Simulation summary

HSE06 hybrid DFT gives interstitial hydrogen segregated at the WSi2(110)/Si(111) interface (1.95×10¹⁴/cm²) (remark: another sort of site lies lower; a nearly equal site gives another shift; a lone dopant may differ; an idealized interface; the same calculation in r2SCAN failed its lab check) a dopant-induced shift of the electron Schottky barrier of -0.22 eV.
r2SCAN meta-GGA predicts that Si→Sb substitution at the Y3Si5(0001)/Si(111) junction interface (1.3×10¹⁴/cm²) (remark: the Fermi level reaches a band edge; a lone dopant may differ; an idealized interface; this method failed its lab check) has a dopant-induced shift of the electron Schottky barrier of -0.07 eV.
r2SCAN meta-GGA gives Mo in place of Co at the interface of CoSi2(001) on Si(001), with half a plane of Co (0.84×10¹⁴ per cm²) (remark: another sort of site lies lower; an idealized interface; this method failed its lab check) a dopant-induced shift of the electron Schottky barrier of -0.08 eV.
r2SCAN meta-GGA predicts that As in place of Si at the interface of TaSi2(10-10) on Si(001) (0.56×10¹⁴ per cm²) (remark: an idealized interface; this method failed its lab check) has a dopant-induced shift of the electron Schottky barrier of 0.00 eV.
r2SCAN meta-GGA gives CoSi2(001)/Si(001) contact with a half-monolayer Co interface layer and Pt dopant on the interfacial Co site (0.84×10¹⁴/cm²) (remark: an idealized interface; this method failed its lab check) a dopant-induced shift of the electron Schottky barrier of -0.05 eV.